Crystal & Space group & Case & Method & Poisson's ratio (Hill average) & Longitudinal speed of sound in a polycrystal [km/s] & Transverse speed of sound in a polycrystal [km/s] & Elastic Debye temperature [K] \\
\hline
La$_{2}$MgSc & Pmm2 & - & DFT-PBEsol & 0.270 & 3.424 & 1.923 & 209.2 \\
AuSr$_{2}$Sb & Fm$\bar{3}$m & - & DFT-PBEsol & 0.252 & 3.321 & 1.911 & 205.2 \\
Lu2Zr2S7 & Fd-3m & on the lattice of La2Zr2S7 & DFT-PBEsol & 0.334 & 4.401 & 2.195 & 254.0 \\
WRh2 & Immm & - & DFT-PBEsol & 0.302 & 5.756 & 3.065 & 421.5 \\